Within HSE06+D3, C6H8N10O10 (space group P-1) (-0.8% biaxial strain in the (010) plane) is found to have a longest H–neighbour distance in the first coordination sphere of 1.029 Å and a perpendicular strain ε_⊥ along the (010) normal of 0.764 %.